DFT results

KBiNO₃Cl₃ (P2₁/c) | r²SCAN | mean Bader charge on potassium atoms 0.89 e | mean Bader charge on bismuth atoms 1.84 e | mean Bader charge on nitrogen atoms 0.88 e | mean Bader charge on chlorine atoms -0.63 e | mean Bader charge on oxygen atoms -0.57 e
Au₄Ag₂Sr₃ (C2/m) | r²SCAN | elastic modulus c44 18.1 GPa | elastic modulus c66 21.0 GPa | elastic modulus c25 -19.4 GPa
FeS₆F₂ (P1̄), spin-polarized, FM | MS0 | magnetic moment per atom 0.44 Bohr magnetons per atom
CaFe3O(PO4)3 (P21/m) | r2SCAN+U | shear modulus 48.9 GPa | elastic modulus (E) 127 GPa | Poisson's ratio σ 0.29 | calculated density 3.52 g/cm3 | bulk modulus (K) 98.8 GPa | universal anisotropy index (5G_V/GR + KV/KR − 6) 0.68
delafossite silver ferrite (R3̄m) | r2SCAN+U | magnetic moment per atom 0.00 Bohr magnetons per atom
CeLi₂I₆ (P3̄1m) | r2SCAN+rVV10 | energy above the convex hull 16 meV per atom | cohesive energy (E_coh) 3.14 eV atom⁻¹ | calculated density 4.69 g/cm3 | E_form (SOC) -1.324 eV atom⁻¹
TaSnTiSe₆ (P3m1), under biaxial strain of -1% in the (101̄0) plane | rev-vdW-DF2 | density of states within about 0.2 eV of the Fermi energy 0.359 states/eV per atom
Cu₅La₄Sb₈ (P4mm) | r²SCAN | volume 24.2 Å3/atom
AgYBaSe₃ (Cmcm) | HSE06+SOC | intrinsic Seebeck coefficient at 900 K with DOS scattering -267 uV/K
NiCu₃PdSc (R3m) | PET-OMat-S (machine-learned potential) | speed of sound (shear waves, polycrystal) 2.635 km/s | Debye temperature from elastic constants 368.8 K
Nb₅Ta₂Ti₅ (C2/m) | r²SCAN | mean Bader charge on titanium atoms 0.84 e | mean Bader charge on tantalum atoms -0.63 e | mean Bader charge on niobium atoms -0.59 e
Sm3InS6 (Pnnm) | r²SCAN | mean Bader charge on samarium atoms 1.95 e | mean Bader charge on indium atoms 1.44 e | mean Bader charge on sulfur atoms -1.22 e
HgGeTe (P3m1) | r2SCAN+rVV10 (remark: metallic, and in good metals electrons carry most of the heat) | B/G ratio 1.80 | speed of longitudinal sound waves 2.25 km/s | transverse elastic wave velocity vt 1.27 km/s | Debye sound velocity vD 1.41 km/s | T_Debye 140 K | κL,min 0.30 W/(m·K)
KHgBe2F8 (C2/m) | r²SCAN | magnetic moment per atom 0.00 Bohr magnetons per atom
Cu2CdSnSe4 (Pmm2) | GGA-PBEsol | ΔHf -0.31 eV atom⁻¹
Al₃ZnCu₆(101) slab (P2₁/m) | the study of adsorption in HSE06+D4 (starting from r2SCAN's structures) | HSE06+D4 adsorption energy of chlorine -1.00 eV